Calculated properties

At the r2SCAN+rVV10 level, CsLiRu₂O₆ (P3̄1m) shows a volume of the unit cell (10 atoms) of 158.9 Å³.
At the HSE06+D3 level, GeSb₂Se₅ (P1̄) shows a cell volume V of 411.2 Å³ and a number of formula units Z of 2.
At the HSE06 level, InGaPBi (P3m1) shows a cell volume V (4 atoms) of 114.3 Å³.
At the LDA level, potassium tantalate (KTaO₃) (Cmmm) shows a cell volume (Z = 4) of 257.0 Å³.
According to r2SCAN, Lu₃Cu₄Ge₄ (Immm) has a conventional cell volume (22 atoms) of 366.5 Å³.
At the PBEsol level, AgVP₂ (R3̄m) shows a unit cell volume (hexagonal axes) of 176.0 Å³ and a number of formula units Z of 3.
At the PET-MAD-S 1.6 (machine-learned potential) level, BaRa₃F₈ (Pm3̄m) shows a conventional cell volume (12 atoms) of 261.5 Å³.
According to BLYP, hcp Cu (P63/mmc) has a cell volume V (2 atoms) of 24.93 Å³ and a volume per atom of 12.47 Å³.
At the PBEsol level, In₅Al₂As₅Sb₂ (R3m) shows a conventional cell volume (hexagonal axes, 42 atoms) of 1195 Å³.
According to r2SCAN, Mg₄SSe₃ (R3m) has a volume of the unit cell (hexagonal axes, 24 atoms) of 608.5 Å³ and a volume per atom of 25.35 Å³.
According to PET-MAD-S 1.6 (machine-learned potential), Ca₂Si₃C (R32) has a cell volume (hexagonal axes, Z = 6) of 636.3 Å³.
At the r2SCAN+D3(BJ) level, indium sulfide (In₂S₃) (Cm) shows a unit cell volume of 227.7 Å³ and a number of atoms in the cell of 10.
At the r2SCAN level, Ni16CuSn3GePTeSe (Imm2) shows a volume of the unit cell of 636.0 Å³ and a number of formula units Z of 2.
According to r2SCAN+U, Be₂MnO₃ (Cmc2₁) has a cell volume V (24 atoms) of 205.0 Å³.
At the PBEsol level, Ti5NbIr6 (Immm) shows a unit cell volume (24 atoms) of 353.3 Å³.
At the r2SCAN level, Fr₃TeSe (P6̄) shows a cell volume of 514.0 Å³, a number of formula units Z of 2 and a volume per atom of 51.40 Å³.
According to r2SCAN, V₃Mo₃Ge₂ (R32) has a conventional cell volume (hexagonal axes, Z = 3) of 337.9 Å³.
At the PBE0+SOC level, ScSF (P4/nmm) shows a conventional cell volume of 81.99 Å³ and a number of atoms in the cell of 6.
According to PBE, silicon nitride imide (Si₂N₃H) (Cmc2₁) has a unit cell volume of 246.7 Å³ and a number of atoms in the cell of 24.
According to r2SCAN+U, Rb3FeO4 (Fmm2) has a conventional cell volume (32 atoms) of 627.5 Å³.
At the r2SCAN+rVV10 level, LiTiPtTl (F4̄3m) shows a conventional cell volume of 257.6 Å³ and a number of atoms in the cell of 16.
At the r2SCAN+rVV10 level, C₁₃H₉ClN₂O₄ (P1̄) shows a volume of the unit cell (58 atoms) of 568.4 Å³ and a volume per atom of 9.800 Å³.
At the PET-OMat-S (machine-learned potential) level, Ag2Cu7 (Immm) shows a volume of the unit cell (18 atoms) of 237.6 Å³ and a volume per atom of 13.20 Å³.
According to r2SCAN, Ir₄ZnGa₃ (P4/mmm) has a unit cell volume of 110.0 Å³, a number of atoms in the cell of 8 and a volume per atom of 13.75 Å³.